{"formula": "Au4Ta", "sg": "I4/m, tetragonal", "xc": "r2SCAN", "E_p,mid/E_p,max of the three principal plasma energies": 0.98, "solar absorptance α_s (flat surface) [%]": 45, "visible light transmittance of a film 200 nm thick [%]": 0.00, "plasmonic FOM (−Re ε/Im ε) at 555 nm": 0.00, "reflectance (555 nm) [%]": 47, "absolute reflectance anisotropy between polarizations at 555 nm [points]": 8}
{"formula": "MnSrGe2S6", "sg": "C2/c, monoclinic", "xc": "r2SCAN+rVV10 shifted to the HSE06 gap", "lowest photon energy with direct absorption coefficient α_dir ≥ 1 μm⁻¹ [eV]": 2.86, "calculated E_onset − E_g [eV]": 0.00, "lowest photon energy with direct absorption coefficient α_dir ≥ 10 μm⁻¹ [eV]": 2.97, "direct-transition absorption coefficient α(589 nm) [per μm]": 0.00, "limiting efficiency of a 0.5-micrometre-thick solar cell based on the direct absorption spectrum [%]": 6.2}
{"formula": "BaV3B4O12", "sg": "P1, triclinic", "xc": "r2SCAN+U", "relative change in magnetic moment per unit volumetric strain, (dM/M)/(dV/V)": 0.13, "B [GPa]": 142}
{"formula": "Hf3Si2", "sg": "P4/mbm, tetragonal", "xc": "r2SCAN", "room-temperature resistivity [micro-ohm cm]": 35}
{"formula": "Zn4Cu4Zr3", "sg": "Immm, orthorhombic", "xc": "r2SCAN", "maximum ρλ over the transport axes [×10⁻¹⁶ Ω m²]": 34.5}
{"formula": "CuLuRbTe3", "sg": "Cmcm, orthorhombic", "xc": "r2SCAN+rVV10", "normalized first moment of the occupied Cu 3d projected density of states about E_F [eV]": -2.21, "Te 5s electron count per atom (filled states)": 1.8, "normalized first moment of the occupied Te 5s projected density of states about E_F [eV]": -10.48, "Te 5p electron count per atom (filled states)": 4.7, "normalized first moment of the occupied Te 5p projected density of states about E_F [eV]": -1.96}
{"formula": "Ag5CaSbO6", "sg": "P-31c, trigonal", "xc": "r2SCAN", "shear modulus G [GPa]": 26.0, "Young's modulus of elasticity [GPa]": 72.3, "Poisson's ratio": 0.39, "mass density [g/cc]": 7.09, "B [GPa]": 111, "A^U": 1.9}
{"formula": "NbInCa2O6", "sg": "P2_1/c, monoclinic", "case": "positive charge carriers (holes)", "xc": "HSE06 + SOC", "(S²σ/τ)_max at room temperature [×10¹⁰ W/(m K² s)]": 22, "(S²σ/τ)_max at T = 600 K [×10¹⁰ W/(m K² s)]": 25, "(S²σ/τ)_max at T = 900 K [×10¹⁰ W/(m K² s)]": 24}